Computed values

We ran r²SCAN on Ag4 Ga4 Zn3 (Pmmm, no. 47) and found that its cell volume V (Z = 1) is 183.9 Å³ and its volume per atom is 16.72 Å³.
When Cl2 I4 Rb2 Sn1 (C2/m, no. 12) is calculated with PET-OMat-S (machine-learned potential), the unit cell volume (Z = 2) is 758.3 Å³.
When Nb2Si (Fm-3m) is calculated with rev-vdW-DF2, the unit-cell volume (Z = 4) is 220.7 Å³ and the volume per atom is 18.39 Å³.
When PtRh2Cd (Cmmm) is calculated with r²SCAN, the unit cell volume (Z = 2) is 122.0 Å³.